First-principles data

When RbHoBr4 (C2/c) is calculated with the Bethe-Salpeter equation (on r²SCAN's bands, from G0W0's gap) (remark: 4f levels left out), the computed photon energy of the first bright exciton (counted from G0W0's gap) is 5.98 eV.
When SnO(SeO4) (C2/c, no. 15) (gap: G0W0) is calculated with the Bethe-Salpeter equation (on r²SCAN's bands, from G0W0's gap), the computed photon energy of the first bright exciton (counted from G0W0's gap) is 4.37 eV.